Simulation summary

We ran r2SCAN on NaTbO2 in R-3m and found that its volume per atom is 14 Å³ per atom.
When O1-NiO2 in P-3m1 is calculated with r2SCAN+D3(BJ), the volume per atom is 10 Å³ per atom.
When MgHg5S2Te4 in P3m1 (at 6 GPa) is calculated with SevenNet-l3i5+D3(BJ) (machine-learned potential), the volume per atom is 28 Å³ per atom.
We ran r2SCAN on La12Pd5Sn in Immm and found that its volume per atom is 31 Å³ per atom.
When Zn4Pb2Se4TeS in Cm is calculated with HSE06, the volume per atom is 28 Å³ per atom.
We ran r2SCAN+rVV10 on C12H17PS in P1 and found that its volume per atom is 10 Å³ per atom.
We ran r2SCAN+rVV10 on CsKNa2Se2 in P4mm and found that its volume per atom is 31 Å³ per atom.
We ran PBEsol on UNi2B2C in I4/mmm (+2.25% uniaxial strain along [110]) and found that its volume per atom is 10 Å³ per atom.
When Cu2ZnGeTe2S2 in P1 (no spin) is calculated with r2SCAN+rVV10, the volume per atom is 22 Å³ per atom.
When YMnCo2B2 in P6/mmm is calculated with r2SCAN, the volume per atom is 11 Å³ per atom.
When copper aluminum ditelluride in Fdd2 is calculated with r2SCAN, the volume per atom is 27 Å³ per atom.
We ran SCAN+rVV10 on HfSi4C5 in P3m1 and found that its volume per atom is 11 Å³ per atom.
When Na2Ba3(CN2)4 in P21/c is calculated with r2SCAN, the volume per atom is 16 Å³ per atom.
When a random mixed crystal of V0.75Ru0.25O2 in Pmma is calculated with r2SCAN+U (remark: The cell didn't keep the structure that is given, since the atoms of one kind of site moved 0.13 Å together, so its values are those of a distorted form), the volume per atom is 10 Å³ per atom.
We ran HSE06 on AlB in R-3m and found that its volume per atom is 11 Å³ per atom.
We ran PBEsol on ordered Ta0.5Nb0.5As0.5P0.5 in Imm2 and found that its volume per atom is 16 Å³ per atom.